crystal, symmetry, functional, volume of the unit cell (Z = 8) [Å³], volume per atom [Å³]
SrYO2, Pca21, r2SCAN, 673.9, 21.06